Calculated properties

At the DFT (r2SCAN) level, orthorhombic Al1 Ga2 Y1 (No. 63) shows a reflectivity at 450 nm of 60 %, a reflectivity at 550 nm of 60 %, a reflectivity at 633 nm of 62 % and a reflectivity at 650 nm of 62 %.

According to DFT (r2SCAN), rhombohedral Ag1 Zn16 Zr2 (No. 160) has a reflectivity at 450 nm of 53 %, a reflectivity at 550 nm of 50 %, a reflectivity at 633 nm of 54 % and a reflectivity at 650 nm of 54 %.